First-principles data

Compound  Space group  System  Method  Remark  Result  expt.
BaCa5Te6  C2/m, No. 12  Gd_Ca defect, site 4h at 0 0.16 0.5  r2SCAN+rVV10 with HSE06 band edges  further charges may be stable; 4f levels left out  E_CBM - E(+1/0) 0.04 eV  -
Cu4FeS4  I-42m  -  DFT-r2SCAN  -  ΔE_f -0.4 eV per atom  -
KLa2FeO6  R-3, No. 148  -  DFT-r2SCAN  -  ΔE_f -2.5 eV per atom  -
V2AlC  R-3m, No. 166  -  DFT-r2SCAN  -  crystallographic density D_x 4.843 g cm⁻³; mean nearest-neighbor separation 2.198 Å; lattice parameter a 2.894 Å; unit-cell parameter c 19.98 Å; mean distance d_avg of the 3 nearest atoms from the V site 2.002 Å  V2AlC (P63/mmc): density = 4.81 g/cm³ (polycrystal)
TaNbZr2Se6Te2  P3m1, No. 156  -  rVV10  -  computed bandgap 0.0 eV  -
AgIn2SbTe2  Cmc2_1, No. 36  O_Sb defect, in the growth that favours it most  r2SCAN+rVV10 with HSE06 band edges  further charges may be stable  defect formation energy ΔH_D,q (q = +1, E_F = E_V) 1.53 eV; defect formation energy ΔH_D,q (q = 0, E_F = E_V) 1.81 eV; defect formation energy ΔH_D,q (q = -1, E_F = E_V) 1.89 eV; defect formation energy ΔH_D,q (q = -2, E_F = E_V) 2.82 eV; defect formation energy ΔH_D,q (q = -3, E_F = E_V) 3.21 eV  -
(121) YScS3 surface  Pnma, No. 62  S termination above 2 S, from the bulk band edges  DFT-r2SCAN  -  conduction band minimum below the vacuum level 4.0 eV  -
Fr3Fe2Br8  Cm, No. 8  -  r2SCAN+U+rVV10 shifted to the HSE06 gap  -  refractive index n for 589 nm light polarised nearly normal to the b–c plane 1.85; n (E ∥ b, λ = 589 nm) 1.85; n (λ = 589 nm, E at 10° to c) 1.87  -
ScSiSe3  R-3, No. 148  n-type carriers  HSE06 with spin–orbit coupling  -  Seebeck coefficient α for a doping density of 1e+18/cm³ at room temperature -612 uV/K; Seebeck coefficient α for a doping density of 1e+19/cm³ at room temperature -414 uV/K; Seebeck coefficient α for a doping density of 1e+20/cm³ at room temperature -216 uV/K; Seebeck coefficient α for a doping density of 1e+21/cm³ at room temperature -57 uV/K  -
(10-11) LaInO3 surface  P6_3/mmc, No. 194  a half-occupied layer of La termination above 2 O  DFT-r2SCAN  -  change in distance of the outermost La atoms from the slab midplane on relaxation -0.23 Å  -
Cd2(AsO4)F  C2/c, No. 15  -  DFT-r2SCAN  -  E(VB) − E(VB−1) 0.02 eV  -
BaSrAuN  Cmcm, No. 63  -  r2SCAN+rVV10 shifted to the HSE06 gap  -  computed onset–gap separation (E_onset − E_gap) 0.16 eV; optical absorption edge at 10 μm⁻¹ (direct transitions only) 1.19 eV; direct optical absorption coefficient α at λ = 589 nm 51 per μm; ideal solar cell efficiency η (thickness L = 0.5 μm, direct absorption) 0.1 %  -
ordered In0.5Ga0.5F2  C2/c, No. 15  n-type carriers  r2SCAN with spin–orbit coupling  -  Seebeck coefficient α for a doping density of 1e+18/cm³ at 900 K -576 uV/K; Seebeck coefficient α for a doping density of 1e+19/cm³ at 900 K -380 uV/K; Seebeck coefficient α for a doping density of 1e+20/cm³ at 900 K -202 uV/K; Seebeck coefficient α for a doping density of 1e+21/cm³ at 900 K -112 uV/K  -
Cu2PtGa  F-43m  -  DFT-r2SCAN  -  Cu 3d PDOS per atom integrated over occupied states 9.8; Cu 3d-band center vs. E_F (occupied states) -3.08 eV; Pt 5d PDOS per atom integrated over occupied states 9.1; Pt 5d-band center vs. E_F (occupied states) -3.87 eV; Ga 4s PDOS per atom integrated over occupied states 1.2; Ga 4s-band center vs. E_F (occupied states) -7.73 eV  -
KFeO3  R3, No. 146  -  DFT-r2SCAN  -  computed bandgap 1.5 eV  -
CaZn5  Pnma, No. 62  -  DFT-r2SCAN  -  unscreened plasma energy of the conduction electrons 3.79 eV; minimum unscreened plasma energy over polarizations 3.11 eV; lowest-energy plasmon 11.52 eV; −ε_1/ε_2 at 633 nm 0.11; α_s (opaque sample) 36 %; visible light transmittance of a 10 nm film 17 %  -